Calculated properties

Calculations on zinc monoselenide (ZnSe) (F-43m, no. 216) (lattice fixed to that of ZnS) with revPBE yield a mean electron effective mass of 0.13 electron masses. When unstrained ZnSe (cubic, F-43m) is measured, the electron mass is 0.16 m_e.

With PBE0@PBE, we obtain for wurtzite ZnO (P63mc) (+2% uniaxial strain along [0001], other dimensions held) a calculated smallest direct gap of 3.084 eV. Measurements on unstrained ZnO (adamantine, P63mc) find a band gap of 3.3 eV (300 K).

With PBEsol, for the best-conducting or the mean polarisation, we obtain for LiMgIn (Pmma, no. 51) (wavelength: 250, thickness: 10) an energy of the lowest plasmon for the best-conducting or the mean polarisation of 11.25 eV.

Calculations on IrTe6Cl3 (R-3c, no. 167) with hybrid DFT (HSE06) yield a calculated least direct gap of 2.01 eV.